First-principles data

r²SCAN+rVV10 gives P-3m1 platinum diselenide (0001) grown on R-3m RbErS2(10-14) a shortest distance across of 3.31 Å and an interface dipole of 0.65 eV.
r2SCAN gives F4 Fr2 H2 K1 Sb1 (I4/mmm) (remark: without LO-TO splitting) a top optical phonon of 1183 cm⁻¹.
r²SCAN+U+rVV10 gives Cl2 Cr1 O2 Sc1 (Pmm2) an electron mass (along a) of 1.0 m_e, an electron mass (along c) of 3.1 m_e and an electron mass (along b) of 4.8 m_e.
r2SCAN predicts that intermetallic YbMo2Al4 (I4/mmm) has a unscreened plasma energy of free electrons of 3.08 eV, a least unscreened plasma energy over polarisations of 2.92 eV, a lowest plasmon of 17.54 eV, a sunlight absorbed by an opaque piece of 47 %, a daylight through a 10 nm film of 27 % and a width of hyperbolic range of 0.00 eV.
r2SCAN gives Ca1 Ga3 La1 O1 S6 (P21) an elastic constant (C44) of 30.9 GPa, an elastic constant (C55) of 27.5 GPa, an elastic constant (C66) of 27.7 GPa, an elastic constant (C15) of 3.3 GPa, an elastic constant (C25) of 0.8 GPa and an elastic constant (C35) of 2.0 GPa.
BLYP predicts that the vanadium oxide VO (P-62m) has a computed band gap of 0.00 eV.
DD-RSH-CAM with spin-orbit coupling predicts that B1 Cd1 Cu1 S3 (Cc) has a computed excess of the least direct gap over the band gap by DD-RSH-CAM of 0.40 eV.
r2SCAN gives O5 Se2 Zn1 (Pbcn) a mean phonon frequency (Zn) of 160 cm-1, a mean phonon frequency (Se) of 249 cm-1 and a mean phonon frequency (O) of 417 cm-1.